SevenNet-l3i5 (machine-learned potential) gives Ti3Cu4Al2 (space group P-3m1, no. 164) a volume of the conventional unit cell of 125.9 Å³ and a number of formula units Z of 1.
LDA gives TiSnSe4 (space group C2/m, no. 12) a volume of the conventional unit cell of 271.2 Å³, a number of formula units Z of 2 and a volume per atom of 22.60 Å³.
r²SCAN predicts that Cu2Cd2In (space group P-3m1) has a volume of the conventional unit cell (5 atoms) of 91.40 Å³ and a volume per atom of 18.28 Å³.
r²SCAN gives Li4WO5 (space group P-1) a volume of the conventional unit cell of 177.0 Å³ and a number of formula units Z of 2.